First-principles data

Fe4NaKO7 in P63mc, No. 186; r2SCAN; crystallographic density D_x 3.68 g/cm³; energy above the convex hull of competing phases 44 meV per atom; cohesive energy E_c 4.83 eV/atom